Calculated properties

With DFT (r2SCAN), we obtain for Ta₄Si₃ (P3̄1m) a conventional cell volume (Z = 5) of 545.3 Å³ and a volume per atom of 15.58 Å³.
With DFT (r2SCAN), we obtain for ThOs2SiC (Cmcm) a conventional cell volume of 319.0 Å³, a number of formula units Z of 4 and a volume per atom of 15.95 Å³.
Calculations on Be₂Os(CN)₆ (P3̄1m) with DFT (r2SCAN) yield a cell volume V (15 atoms) of 174.0 Å³.
With DFT (LDA), we obtain for InScZnO₄ (R3m) a volume of the conventional unit cell (hexagonal axes) of 256.9 Å³ and a number of atoms in the cell of 21.